{"compound": "CsRu(NH3)6(ClO4)2Cl2", "space_group": "R-3", "method": "r²SCAN+rVV10", "K/μ": 2.97, "longitudinal sound velocity [km/s]": 3.61, "transverse elastic wave velocity v_t [km/s]": 1.74, "average sound velocity [km/s]": 1.96, "Debye temperature (Θ_D) [K]": 263, "κ_L,min [W/mK]": 0.81}
{"compound": "Ru₆HfSc₅", "space_group": "Immm", "method": "r2SCAN", "remark": "metallic, and in good metals electrons carry most of the heat", "K/μ": 2.44, "longitudinal sound velocity [km/s]": 5.39, "transverse elastic wave velocity v_t [km/s]": 2.77, "average sound velocity [km/s]": 3.11, "Debye temperature (Θ_D) [K]": 364, "κ_L,min [W/mK]": 0.94}
{"compound": "BaNb₂O₁₁As₂", "space_group": "R3̄m", "method": "r2SCAN", "K/μ": 1.68, "longitudinal sound velocity [km/s]": 5.79, "transverse elastic wave velocity v_t [km/s]": 3.33, "average sound velocity [km/s]": 3.70, "Debye temperature (Θ_D) [K]": 441, "κ_L,min [W/mK]": 1.1}
{"compound": "In₄Rh₅Ta", "space_group": "P4/mmm", "method": "r2SCAN", "remark": "metallic, and in good metals electrons carry most of the heat", "K/μ": 2.80, "longitudinal sound velocity [km/s]": 4.59, "transverse elastic wave velocity v_t [km/s]": 2.26, "average sound velocity [km/s]": 2.53, "Debye temperature (Θ_D) [K]": 297, "κ_L,min [W/mK]": 0.79}
{"compound": "Ir₄PrB₄", "space_group": "P4₂/n", "method": "r2SCAN", "remark": "metallic, and in good metals electrons carry most of the heat", "K/μ": 2.75, "longitudinal sound velocity [km/s]": 5.19, "transverse elastic wave velocity v_t [km/s]": 2.57, "average sound velocity [km/s]": 2.89, "Debye temperature (Θ_D) [K]": 365, "κ_L,min [W/mK]": 1.0}
{"compound": "BaCaZnAs2", "space_group": "Cmc21", "method": "r²SCAN+rVV10", "K/μ": 1.57, "longitudinal sound velocity [km/s]": 4.30, "transverse elastic wave velocity v_t [km/s]": 2.53, "average sound velocity [km/s]": 2.80, "Debye temperature (Θ_D) [K]": 280, "κ_L,min [W/mK]": 0.59}
{"compound": "Ga₂Ba₃O₆", "space_group": "I4/mmm", "method": "r2SCAN", "K/μ": 2.19, "longitudinal sound velocity [km/s]": 5.23, "transverse elastic wave velocity v_t [km/s]": 2.79, "average sound velocity [km/s]": 3.11, "Debye temperature (Θ_D) [K]": 372, "κ_L,min [W/mK]": 0.97}
{"compound": "RbZn₄B₃O₉", "space_group": "P2/c", "method": "r2SCAN", "K/μ": 2.58, "longitudinal sound velocity [km/s]": 4.87, "transverse elastic wave velocity v_t [km/s]": 2.46, "average sound velocity [km/s]": 2.76, "Debye temperature (Θ_D) [K]": 351, "κ_L,min [W/mK]": 1.0}
{"compound": "InAu₃Pd", "space_group": "Cmcm", "method": "r2SCAN", "remark": "metallic, and in good metals electrons carry most of the heat", "K/μ": 4.75, "longitudinal sound velocity [km/s]": 3.43, "transverse elastic wave velocity v_t [km/s]": 1.39, "average sound velocity [km/s]": 1.58, "Debye temperature (Θ_D) [K]": 181, "κ_L,min [W/mK]": 0.51}
{"compound": "Hf₄ScS₈", "space_group": "R3̄m", "method": "r2SCAN", "remark": "metallic, and in good metals electrons carry most of the heat", "K/μ": 1.44, "longitudinal sound velocity [km/s]": 4.62, "transverse elastic wave velocity v_t [km/s]": 2.78, "average sound velocity [km/s]": 3.07, "Debye temperature (Θ_D) [K]": 332, "κ_L,min [W/mK]": 0.75}
{"compound": "Ni₂La₂SbAs", "space_group": "P6̄m2", "method": "r2SCAN", "remark": "metallic, and in good metals electrons carry most of the heat", "K/μ": 2.45, "longitudinal sound velocity [km/s]": 4.45, "transverse elastic wave velocity v_t [km/s]": 2.29, "average sound velocity [km/s]": 2.56, "Debye temperature (Θ_D) [K]": 271, "κ_L,min [W/mK]": 0.63}
{"compound": "yttrium scandate", "space_group": "Ibca", "method": "r2SCAN", "K/μ": 2.20, "longitudinal sound velocity [km/s]": 7.59, "transverse elastic wave velocity v_t [km/s]": 4.04, "average sound velocity [km/s]": 4.51, "Debye temperature (Θ_D) [K]": 566, "κ_L,min [W/mK]": 1.5}